First-principles data

[LDA (VWN)] NbAgCo4 (F-43m) (remark: doubtful): net magnetic moment per f.u. = 2.62 Bohr magnetons